orthorhombic AgPtGaO4 (space group Imma, orthorhombic) was studied in r²SCAN, where its bulk-to-shear modulus ratio equals 3.58, its longitudinal sound velocity equals 5.11 km/s, its shear wave velocity equals 2.31 km/s, its mean sound velocity v_m equals 2.60 km/s, its Debye temperature (Θ_D) equals 337 K and its κ_ph,min equals 1.0 W m-1 K-1.
Within r²SCAN, migration of the N interstitial in InGaZnO4 (ordered crystalline, +3 charge state) (remark: this method missed its lab check) is found to have a ΔE_m ([0 1 0] direction) of 0.98 eV.
Within r²SCAN, monoclinic La3Ir2Ga3 (space group C2/m, monoclinic) is found to have an intraband plasma frequency of 3.08 eV, an rms electron group velocity at E_F of 4.68 ×10⁵ m/s, a ρλ of 25.4 ×10⁻¹⁶ Ω m², a minimum plasma frequency of 2.74 eV, a maximum plasma frequency of 3.55 eV and a resistivity–mean free path product along the best axis of 19.3 ×10⁻¹⁶ Ω m².
half-Heusler YPdBi (evaluated at temperature T = 600 K) was studied in r²SCAN, where its force from third-order IFCs as % of that from second-order IFCs at classical thermal displacements equals 24, its Γ_4ph as a percentage of Γ_total for heat-carrying phonons equals 10 and its wave-like tunneling share of κ_L in percent equals 2.
monoclinic AgZnGaTe3 (space group Cm, monoclinic) (evaluated at temperature T = 300 K) was studied in r2SCAN+rVV10, where its frequency below which phonons contribute 50% of κ_L in 100 nm grains equals 41 cm-1 and its frequency below which phonons contribute 90% of κ_L in 100 nm grains equals 92 cm-1.
rhombohedral Li4AlRh3O8 (space group R-3m, rhombohedral) was studied in r²SCAN, where its principal component of the electric field gradient at the aluminum site equals 0.65 ×10²¹ V/m², its η_Q(Al) equals 0.00, its modulus of the aluminum nuclear quadrupole coupling e²Qq/h equals 2.32 MHz, its highest Al NQR frequency equals 0.696 MHz, its principal component of the electric field gradient at the rhodium site equals -2.17 ×10²¹ V/m² and its η_Q(Rh) equals 0.85.
quaternary Heusler VFeCoAl was studied in r²SCAN, where its formation energy per atom equals -0.3 eV atom⁻¹.
F replacing O in tetragonal Sn3O4 (space group P42/mbc, tetragonal) (at (x, y, z) = (0.33, 0.83, 0.25), Wyckoff 8g) was studied in HSE, where its transition level (+/−) above E_v equals 1.72 eV and its transition level (+/−) below E_c equals 0.64 eV.
Within HSE, orthorhombic NaSb3O4Br2 (space group Amm2, orthorhombic) is found to have a computed smallest valence-to-conduction band separation at the same k-point of 3.48 eV.
Within r²SCAN, orthorhombic NiRhPt2 (space group Cmmm, orthorhombic) is found to have an avg. Im ε_inter for λ from 800 to 2500 nm of 57.
Within r²SCAN, monoclinic K3Ac2PuO6 (space group C2/m, monoclinic) is found to have a convex hull distance ΔE_hull of 31 meV/atom, a cohesive energy of 5.24 eV atom⁻¹, a volumetric mass density of 6.57 g/cm3 and a formation energy with SOC of -2.742 eV atom⁻¹.
Within HSE, Li on Mg's site in AgMg2AlSe4 (space group I-42m) (remark: further charges may be stable) is found to have an acceptor level (0/−) above E_v of 0.43 eV and an acceptor level (0/−) below E_c of 2.47 eV.
Within r2SCAN+rVV10, from the Fermi surface, ScRh4In3 (space group I4/mmm) is found to have a ⟨ω_p⟩ of 3.96 eV.
Within HSE, interstitial Bi in YBiO3 (space group Pnma) (remark: further charges may be stable) is found to have a transition level (5+/3+) above E_v of 0.33 eV, a transition level (5+/3+) below E_c of 3.62 eV, a transition level (3+/+) above E_v of 1.66 eV and a transition level (3+/+) below E_c of 2.28 eV.
Within r2SCAN+U, Li4Fe2Ti3V3O16 (space group P1) is found to have a formation energy per atom of -2.6 eV atom⁻¹.
Within r2SCAN+rVV10, rhombohedral Pd3AuBi8 (space group R-3, rhombohedral) is found to have a 4d-projected local density of states at the Fermi level per eV per palladium atom of 0.18, a 5d-projected local density of states at the Fermi level per eV per gold atom of 0.094, a 6s-projected local density of states at the Fermi level per eV per bismuth atom of 0.039 and a 6p-projected local density of states at the Fermi level per eV per bismuth atom of 0.44.